Within HSE06+D3, As₂Cd₉Sb₄ (C2/m, #12) is found to have a cell volume of 770.4 Å³ and a number of atoms in the cell of 30.

Within r²SCAN, Ba₃Bi₂Li (I4/mmm, #139) is found to have a cell volume (24 atoms) of 932.9 Å³.

Within r²SCAN+U, CuMg30VO32 (Pmmm) is found to have a cell volume (Z = 1) of 597.8 Å³.

BaSrZr2O6 (I4mm) was studied in MACE-MPA-0+D3(BJ) (machine-learned potential), where its cell volume (20 atoms) equals 297.9 Å³.

Cu₂Na₂Te₃Zn (Imm2, #44) was studied in r²SCAN, where its cell volume equals 388.2 Å³ and its number of formula units Z equals 2.

CuPd₃ (Pmmm, #47) was studied in PET-OMat-S (machine-learned potential), where its cell volume equals 58.14 Å³ and its number of atoms in the cell equals 4.

AlSb (F-43m) was studied in PBE+D3, where its cell volume (8 atoms) equals 238.6 Å³ and its volume per atom equals 29.82 Å³.

Within PBE, orthorhombic LaO₃Sc (Pnma, #62) is found to have a cell volume of 271.5 Å³ and a number of atoms in the cell of 20.

Pd₅Sn (C2/m, #12) was studied in r²SCAN-L, where its cell volume equals 191.4 Å³ and its number of atoms in the cell equals 12.

ordered PtGa₀.₇₅Al₀.₂₅ (R3, #146) was studied in r²SCAN, where its cell volume (hexagonal axes) equals 354.7 Å³, its number of atoms in the cell equals 24 and its volume per atom equals 14.78 Å³.

Within PBE, Tl3TaS2Se2 (Fmm2) is found to have a cell volume of 1009 Å³ and a number of formula units Z of 4.

Within r²SCAN, As₂ClLi₃Ni₂ (I4/mmm, #139) is found to have a cell volume of 250.7 Å³ and a number of formula units Z of 2.

Within PBEsol, C₂SiTi₂W (P6₃mc, #186) is found to have a cell volume of 139.7 Å³, a number of formula units Z of 2 and a volume per atom of 11.64 Å³.

HoAl2 (Fd-3m) was studied in PET-OMat-S (machine-learned potential) (remark: not the ground state), where its cell volume (24 atoms) equals 482.1 Å³ and its volume per atom equals 20.09 Å³.

Within CHGNet 0.3.0 (machine-learned potential), O₃SZn₄ (I-42m, #121) is found to have a cell volume (16 atoms) of 227.1 Å³.

InGa2Al2As5 (Imm2) was studied in MS-PBEl, where its cell volume equals 486.6 Å³ and its number of atoms in the cell equals 20.

Within r²SCAN, Al₂BeN₄Si (Pc, #7) is found to have a cell volume of 149.6 Å³ and a number of atoms in the cell of 16.

Within r²SCAN, Al₅GaTi₆ (P2/m, #10) is found to have a cell volume of 192.0 Å³ and a number of formula units Z of 1.

Within PET-MAD-S 1.6 (machine-learned potential), Cd₄HgS₅ (P3m1, #156) is found to have a cell volume of 510.3 Å³ and a number of formula units Z of 2.

AsPd₄ (P-42₁c, #114) was studied in r²SCAN, where its cell volume equals 154.8 Å³ and its number of formula units Z equals 2.

AuIrSc₂ (Fm-3m, #225) was studied in r²SCAN, where its cell volume (16 atoms) equals 286.9 Å³ and its volume per atom equals 17.93 Å³.

B₆O₁₈PbSr₆Zr (R-3, #148) was studied in r²SCAN+rVV10, where its cell volume (hexagonal axes) equals 1250 Å³ and its number of formula units Z equals 3.

NiPt (Cmmm, #65) was studied in r²SCAN, where its cell volume (Z = 8) equals 212.6 Å³.

Within LAK, Be8HfTa3 (Fmmm) is found to have a cell volume of 575.0 Å³ and a number of formula units Z of 4.